DFT results

[r2SCAN+rVV10] film of tetragonal HfSiO4(101) on cubic Ir(100) (remark: an idealized interface; this method failed its lab check): inverse interface capacitance (electronic response only) = 0.0 m²/F, EOT adder in the frozen-ion approximation = 0.0 Å